| Formula | Space group | Method | Result |
|---|---|---|---|
| monoclinic KAg2InF6 | P2_1/c, monoclinic | r²SCAN shifted to the HSE06 gap | lowest photon energy with direct absorption coefficient α_dir ≥ 1 μm⁻¹ 4.36 eV; calculated absorption threshold measured from the band-gap energy 0.70 eV; lowest photon energy with direct absorption coefficient α_dir ≥ 10 μm⁻¹ 6.79 eV; α_direct at λ = 589 nm 0.00 per μm; photovoltaic efficiency limit of a 0.5 μm film from direct optical transitions 0.0 % |
| orthorhombic Ag3Zn4 | Immm, orthorhombic | r2SCAN | perceptual lightness L* 88; redness (a*) 0.00; b* 3; C* 3 |
| monoclinic C11H14ClN3O | P2_1, monoclinic | r²SCAN+rVV10 | magnitude of the Cl quadrupole coupling constant 6.62 MHz; Cl NQR frequency ν_NQR (highest line) 3.43 MHz |
| monoclinic Ba4Au2AsP | P2/m, monoclinic | r²SCAN with spin–orbit coupling | spin-orbit-induced spin splitting in the valence band 0.00 meV; linear-in-k valence-band spin-splitting parameter 0.00 eV Å; CB spin splitting 0.00 meV; spin-splitting coefficient αCB 0.00 eV Å |